According to DFT-r2SCAN, LiNbRhIn in F4̄3m has an energy above hull (E_hull) of 0.0 meV/atom, an atomization energy per atom of 4.41 eV atom⁻¹ and a theoretical density of 8.39 g/cc.

At the r2SCAN+rVV10 level, C₃₀H₂₄Mo₄N₆Ni₂O₁₄ in P1̄ shows an energy above hull (E_hull) of 188 meV/atom, an atomization energy per atom of 5.35 eV atom⁻¹ and a theoretical density of 2.39 g/cc.

According to r2SCAN+U, PaGeV₂O₈ in Cmm2 has an energy above hull (E_hull) of 107 meV/atom, a theoretical density of 6.64 g/cc and a formation energy E_f calculated with spin–orbit coupling (SOC) of -2.692 eV atom⁻¹.

At the r2SCAN+rVV10 level, C₁₂H₈F₆O₃ in P1̄ shows an energy above hull (E_hull) of 282 meV/atom, an atomization energy per atom of 4.99 eV atom⁻¹ and a theoretical density of 1.87 g/cc.

According to r2SCAN+U, K2Co(HPO3)2·2H2O in C2/m has an energy above hull (E_hull) of 45 meV/atom and a theoretical density of 2.51 g/cc.

At the r2SCAN+U level, PbIn₂UBr₈ in P1̄ shows an energy above hull (E_hull) of 61 meV/atom and a theoretical density of 4.67 g/cc.

According to DFT-r2SCAN, Sr₂AcGaO₅ in I4/mcm has an energy above hull (E_hull) of 1 meV/atom, an atomization energy per atom of 5.66 eV atom⁻¹, a theoretical density of 6.93 g/cc and a formation energy E_f calculated with spin–orbit coupling (SOC) of -2.970 eV atom⁻¹.

At the DFT-r2SCAN level, ZnAuO2 in P-1 shows an energy above hull (E_hull) of 86 meV/atom, an atomization energy per atom of 3.46 eV atom⁻¹, a theoretical density of 9.84 g/cc and a formation energy E_f calculated with spin–orbit coupling (SOC) of -0.821 eV atom⁻¹.

At the r2SCAN+rVV10 level, K5AuO2 in Cmcm shows an energy above hull (E_hull) of 85 meV/atom, an atomization energy per atom of 2.66 eV atom⁻¹, a theoretical density of 3.17 g/cc and a formation energy E_f calculated with spin–orbit coupling (SOC) of -0.877 eV atom⁻¹.

According to DFT-r2SCAN, Y₂(SO₄)₃ in C2/c has an energy above hull (E_hull) of 0.0 meV/atom, an atomization energy per atom of 5.33 eV atom⁻¹ and a theoretical density of 3.44 g/cc. Experimentally, Y2(SO4)3 (phase not stated) has a density of 2.606 g/cm³.

At the r2SCAN+U level, MnSnGeO₅ in C2/c shows an energy above hull (E_hull) of 44 meV/atom, a theoretical density of 5.51 g/cc and a formation energy E_f calculated with spin–orbit coupling (SOC) of -1.938 eV atom⁻¹.

According to r2SCAN+U+rVV10, TlBaCrCl₆ in P3̄1c has an energy above hull (E_hull) of 97 meV/atom, a theoretical density of 3.77 g/cc and a formation energy E_f calculated with spin–orbit coupling (SOC) of -1.780 eV atom⁻¹.

According to r2SCAN+U+rVV10, Fe₂OsCl₈ in P1 has an energy above hull (E_hull) of 26 meV/atom, a theoretical density of 3.84 g/cc and a formation energy E_f calculated with spin–orbit coupling (SOC) of -0.907 eV atom⁻¹.

According to r2SCAN+rVV10, C₄H₁₄Br₂N₂ in P2₁/c has an energy above hull (E_hull) of 60 meV/atom, an atomization energy per atom of 3.81 eV atom⁻¹ and a theoretical density of 1.91 g/cc.

At the r2SCAN+rVV10 level, BiIn2S4 in P4/nnc shows an energy above hull (E_hull) of 41 meV/atom, an atomization energy per atom of 3.50 eV atom⁻¹, a theoretical density of 4.98 g/cc and a formation energy E_f calculated with spin–orbit coupling (SOC) of -0.593 eV atom⁻¹.

According to r2SCAN+rVV10, Ba3Sn2P4 in C2/c has an energy above hull (E_hull) of 98 meV/atom, an atomization energy per atom of 3.95 eV atom⁻¹, a theoretical density of 4.49 g/cc and a formation energy E_f calculated with spin–orbit coupling (SOC) of -0.865 eV atom⁻¹.